Al2Au4MgMn (R-3m) by r2SCAN meta-GGA -> d ln M/d ln V 0.38, bulk modulus −V(∂P/∂V) 123 GPa
O12ScW4 (C2/m) by r²SCAN+U -> d ln M/d ln V 1.00, bulk modulus −V(∂P/∂V) 158 GPa
CCo2GaLa (Cmcm) by r2SCAN meta-GGA -> d ln M/d ln V 7.04, bulk modulus −V(∂P/∂V) 90.8 GPa
Cd2Tb (P6/mmm) by r2SCAN meta-GGA (remark: 4f moments left out) -> d ln M/d ln V -1.24, bulk modulus −V(∂P/∂V) 58.9 GPa
Zr3NbCo8 (R3m) by r2SCAN meta-GGA -> d ln M/d ln V 1.58, bulk modulus −V(∂P/∂V) 175 GPa
Mn7O12Y (Im-3) by r²SCAN+U -> d ln M/d ln V 0.30, bulk modulus −V(∂P/∂V) 201 GPa
Mn4Co3Pt (Pmmm) by r2SCAN meta-GGA -> d ln M/d ln V 0.26, bulk modulus −V(∂P/∂V) 193 GPa
CrO24P6Sn2Ti3 (R3) by r²SCAN+U -> d ln M/d ln V 0.00, bulk modulus −V(∂P/∂V) 54.4 GPa
InLa6Sb (P4/mmm) by r2SCAN meta-GGA -> d ln M/d ln V 13.4, bulk modulus −V(∂P/∂V) 41.6 GPa
NiPtRh2Sc4 (R-3m) by r2SCAN meta-GGA -> d ln M/d ln V 4.16, bulk modulus −V(∂P/∂V) 140 GPa
Cu6Ni2Pd (P-6m2) by r2SCAN meta-GGA -> d ln M/d ln V 3.31, bulk modulus −V(∂P/∂V) 170 GPa
CuFeScZr (F-43m) by r2SCAN meta-GGA -> d ln M/d ln V 2.66, bulk modulus −V(∂P/∂V) 102 GPa
Mn3Pd12Sb (P4/mmm) by r2SCAN meta-GGA -> d ln M/d ln V 0.18, bulk modulus −V(∂P/∂V) 163 GPa
Al3Fe4Mn (P4/mmm) by r2SCAN meta-GGA -> d ln M/d ln V 0.96, bulk modulus −V(∂P/∂V) 123 GPa
MnMo3Nb4 (P4/mmm) by r2SCAN meta-GGA -> d ln M/d ln V 3.15, bulk modulus −V(∂P/∂V) 185 GPa
Ni3(O2)4 (R-3) by r²SCAN+U -> d ln M/d ln V 0.82, bulk modulus −V(∂P/∂V) 124 GPa
Mg4MnPt5 (P4/mmm) by r2SCAN meta-GGA -> d ln M/d ln V 0.31, bulk modulus −V(∂P/∂V) 144 GPa
K2NiF4-type AgCs2F4 (I4/mmm) by r2SCAN meta-GGA -> d ln M/d ln V 0.05, bulk modulus −V(∂P/∂V) 36.1 GPa
CoInRhZr (F-43m) by r2SCAN meta-GGA -> d ln M/d ln V 1.06, bulk modulus −V(∂P/∂V) 159 GPa
Pd6TeV (P4/mmm) by r2SCAN meta-GGA -> d ln M/d ln V 1.38, bulk modulus −V(∂P/∂V) 157 GPa
Ge3Mn3O15Sr4 (P6_3/m) by r²SCAN+U -> d ln M/d ln V 0.29, bulk modulus −V(∂P/∂V) 106 GPa
RhSc2Y2 (C2/c) by r2SCAN meta-GGA -> d ln M/d ln V 1.29, bulk modulus −V(∂P/∂V) 52.7 GPa
Mg2Ni9O13 (C2/m) by r²SCAN+U -> d ln M/d ln V 0.36, bulk modulus −V(∂P/∂V) 184 GPa
F4Mn3O2 (P2_1/c) by r²SCAN+U -> d ln M/d ln V 0.11
CrFeP2 (Pmc21) by r2SCAN meta-GGA -> d ln M/d ln V 2.56, bulk modulus −V(∂P/∂V) 145 GPa
Pt3TaTi2 (Imma) by r2SCAN meta-GGA -> d ln M/d ln V 2.38, bulk modulus −V(∂P/∂V) 224 GPa
B2Fe5GaHf2 (Pbam) by r2SCAN meta-GGA -> d ln M/d ln V 2.54, bulk modulus −V(∂P/∂V) 159 GPa
Ni5Rh2Zn (Fmmm) by r2SCAN meta-GGA -> d ln M/d ln V 1.17, bulk modulus −V(∂P/∂V) 208 GPa
FePt4W (P4/mmm) by r2SCAN meta-GGA -> d ln M/d ln V 0.41, bulk modulus −V(∂P/∂V) 253 GPa
Pt2Ta5V (P-4m2) by r2SCAN meta-GGA -> d ln M/d ln V 2.44, bulk modulus −V(∂P/∂V) 233 GPa
Al11MnSr (C2/m) by r2SCAN meta-GGA -> d ln M/d ln V 1.49, bulk modulus −V(∂P/∂V) 70.3 GPa
Fe3Pt (I4/mmm) by r2SCAN meta-GGA -> d ln M/d ln V 0.51, bulk modulus −V(∂P/∂V) 178 GPa